We ran r2SCAN meta-GGA on Ag3Sn4 in C2/m and found that its reflectance at a wavelength of 450 nm is 73 %, its reflectance at a wavelength of 550 nm is 79 %, its reflectance at a wavelength of 633 nm is 78 % and its reflectance at a wavelength of 650 nm is 79 %.
When Ca3Pt2Au in Cmmm is calculated with r2SCAN meta-GGA, the bulk modulus K is 70 GPa.